C$_{12}$H$_{20}$N$_2$O$_2$ in C2/c by r2SCAN+rVV10 → energy above the ground-state hull 217 meV per atom, atomization energy per atom 4.43 eV/atom, density ρ 1.33 g/cm3
Na$_2$Sc$_2$VO$_6$ in C2/m by r2SCAN+U → energy above the ground-state hull 81 meV per atom, density ρ 3.49 g/cm3
CaCu$_2$F$_6$ in C2/m by r2SCAN → energy above the ground-state hull 48 meV per atom, atomization energy per atom 4.29 eV/atom, density ρ 3.85 g/cm3
Ba$_4$SiAs$_4$ in P4$_2$/nmc by r2SCAN+rVV10 → energy above the ground-state hull 31 meV per atom, atomization energy per atom 4.09 eV/atom, density ρ 4.92 g/cm3
C16H8F4I2N4 in P-1 by r2SCAN+rVV10 → energy above the ground-state hull 399 meV per atom, atomization energy per atom 5.04 eV/atom, density ρ 2.36 g/cm3, formation enthalpy with spin-orbit coupling -0.111 eV/atom
Tl$_2$Ni(CN)$_4$ in P2$_1$/c by r2SCAN → energy above the ground-state hull 211 meV per atom, atomization energy per atom 5.11 eV/atom, density ρ 4.74 g/cm3, formation enthalpy with spin-orbit coupling 0.239 eV/atom
TlRuTeO$_6$ in P312 by r2SCAN → energy above the ground-state hull 24 meV per atom, atomization energy per atom 4.11 eV/atom, density ρ 6.07 g/cm3, formation enthalpy with spin-orbit coupling -1.000 eV/atom
MgGeBr$_4$ in R$\bar{3}$m by r2SCAN+rVV10 → energy above the ground-state hull 13 meV per atom, atomization energy per atom 3.09 eV/atom, density ρ 4.15 g/cm3